Calculated properties

compound	symmetry	case	method	remark	result
Li2CdCl2Br2	Cmmm, No. 65	constrained to the Li2MgCl2Br2 lattice	r2SCAN meta-GGA	-	nearest-neighbor distance averaged over all atoms 2.658 angstrom; avg. NN distance at the Cd site (6 neighbors) 2.691 angstrom
Sr2RuAlO6	Fm-3m, No. 225	+2% biaxial strain parallel to (001), zero out-of-plane strain	HSE06 hybrid DFT	not the ground state	nearest-neighbor distance averaged over all atoms 2.097 angstrom; minimum distance from Al to its nearest neighbors 1.901 angstrom; longest Al–neighbour distance in the first coordination sphere 1.960 angstrom
YN2	C2/c	on the lattice of LaN2	r2SCAN meta-GGA	-	nearest-neighbor distance averaged over all atoms 1.638 angstrom; avg. NN distance at the Y site (10 neighbors) 2.722 angstrom
wurtzite CdSe	P63mc, No. 186	-1.5% biaxial strain parallel to (0001), zero out-of-plane strain	DFT (PBEsol)	-	nearest-neighbor distance averaged over all atoms 2.602 angstrom; minimum distance from Cd to its nearest neighbors 2.602 angstrom; longest Cd–neighbour distance in the first coordination sphere 2.609 angstrom
TaMn2Si	Fm-3m	(110) surface, 8.2 Å film	DFT (PBEsol)	-	nearest-neighbor distance averaged over all atoms 2.486 angstrom; separation of the film's two opposite outermost atomic planes 6.323 angstrom; shortest interatomic distance d_min 2.468 angstrom
InGa2P3	P3m1	+1.6% biaxial strain in the (0001) plane, other dimensions held	r2SCAN meta-GGA	-	nearest-neighbor distance averaged over all atoms 2.404 angstrom; minimum distance from Ga to its nearest neighbors 2.363 angstrom; longest Ga–neighbour distance in the first coordination sphere 2.438 angstrom
(100) In4GaNAs4 surface	I-4, No. 82	thickness t = 18.2 Å	r2SCAN meta-GGA	-	nearest-neighbor distance averaged over all atoms 2.341 angstrom; separation of the film's two opposite outermost atomic planes 17.20 angstrom; shortest interatomic distance d_min 2.173 angstrom
SrHgSn	P63mc, No. 186	+2% strain along [0001], no Poisson relaxation	r2SCAN meta-GGA	-	nearest-neighbor distance averaged over all atoms 3.058 angstrom; minimum distance from Sr to its nearest neighbors 3.355 angstrom; longest Sr–neighbour distance in the first coordination sphere 4.262 angstrom
(010) NiSiSe surface	Pca21, No. 29	thickness t = 11.4 Å	r2SCAN meta-GGA	-	nearest-neighbor distance averaged over all atoms 2.307 angstrom; separation of the film's two opposite outermost atomic planes 10.04 angstrom; shortest interatomic distance d_min 2.276 angstrom
(101) scheelite-type NaReO4 surface	-	thickness t = 9.8 Å	r2SCAN meta-GGA	-	nearest-neighbor distance averaged over all atoms 1.849 angstrom; separation of the film's two opposite outermost atomic planes 8.524 angstrom; shortest interatomic distance d_min 1.732 angstrom
PtNi4Al5	P4/m, No. 83	-3% biaxial strain parallel to (001), zero out-of-plane strain	r2SCAN meta-GGA	-	nearest-neighbor distance averaged over all atoms 2.438 angstrom; minimum distance from Al to its nearest neighbors 2.421 angstrom; longest Al–neighbour distance in the first coordination sphere 2.972 angstrom
(010) Cd5S3SeTe surface	Imm2, No. 44	thickness t = 8.5 Å	HSE06 hybrid DFT	-	nearest-neighbor distance averaged over all atoms 2.540 angstrom; separation of the film's two opposite outermost atomic planes 7.694 angstrom; shortest interatomic distance d_min 2.484 angstrom